First-principles data

With HSE06 hybrid DFT, we obtain for PS₂ScSe₂ [P1̄] a calculated smallest direct gap of 2.32 eV and a calculated fundamental gap including spin–orbit effects of 2.23 eV.
With r²SCAN+rVV10 shifted to the HSE06 gap, we obtain for CeRb₃S₈Sm₃ [R3̄m] (remark: 4f levels left out) a calculated absorption onset relative to the band gap of 0.24 eV, a direct absorption edge (α = 10 μm⁻¹) of 3.11 eV, a linear absorption coefficient (direct transitions, 589 nm) of 0.00 per μm and a maximum theoretical PV efficiency for a 0.5-micrometer-thick absorber (direct absorption only) of 7.7 %.
Calculations on a L21 Co₂FeAl (110)/antifluorite K₂Te (110) junction with r²SCAN+rVV10 yield a shortest nearest-neighbour distance across the interface of 2.78 Å and an interface dipole potential step ΔV of 2.55 eV.
Calculations on AlCuRu [P4/nmm] with r2SCAN meta-GGA yield a DOS near EF (about ±0.2 eV) of 0.686 states/eV per atom.